- Ba5Ca (space group P-62m): SevenNet-0 (machine-learned potential) unit cell volume 363.7 Å³, number of atoms in the cell 6
- Li3Sb (space group P4/mmm): r2SCAN meta-GGA unit cell volume (4 atoms) 73.77 Å³
- SnHg3ZnTe5 (space group R3m): DFT-LDA unit cell volume (hexagonal axes, Z = 3) 1028 Å³
- Mg5Rh6Te (space group Cmmm): PET-OMat-S (machine-learned potential) unit cell volume (24 atoms) 370.6 Å³
- RhAu6Zn12 (space group R-3m): r2SCAN meta-GGA unit cell volume (hexagonal axes, 57 atoms) 919.4 Å³
- Mg2SnGeO6 (space group R3): rigid-ion Morse (force field) unit cell volume (hexagonal axes, 30 atoms) 319.8 Å³
- HgCd2S2Se (space group R3m): optB88-vdW unit cell volume (hexagonal axes) 492.8 Å³, number of atoms in the cell 18
- 2H-WS2: MACE-MPA-0+D3(BJ) (machine-learned potential) unit cell volume 107.6 Å³, number of atoms in the cell 6